Formula	Symmetry	Method	Remark	Magnetic moment [Bohr magnetons per atom]
LiFe₂P₂	I4/mmm	DFT-PBE	-	0.00
RbEuAs2O7	R3m	DFT (r2SCAN)	the magnetic order is undecided	0.55